Computed values

1. Y7Cu3 [P63mc]: r2SCAN meta-GGA unit cell volume 532.0 Å³, number of atoms in the cell 20, volume per atom 26.60 Å³